First-principles data

With DFT (PBE), we obtain for lead hafnium sulfide (PbHfS3) (space group Pm-3m) a unit-cell volume (Z = 1) of 121.7 Å³ and a volume per atom of 24.34 Å³. With DFT (r2SCAN), we obtain for La3IrNi2Sn3 intermetallic (space group P-62m) a unit cell volume (Z = 1) of 203.0 Å³. Calculations on RhIr4Al5 (space group P4/mmm) with DFT (r2SCAN) yield a unit-cell volume of 133.7 Å³, a number of formula units Z of 1 and a volume per atom of 13.37 Å³. Calculations on magnesium nickel silicide (Mg2Ni4Si3) (space group Cmce) with DFT (r2SCAN) yield a volume of the conventional unit cell of 460.4 Å³ and a number of atoms in the cell of 36.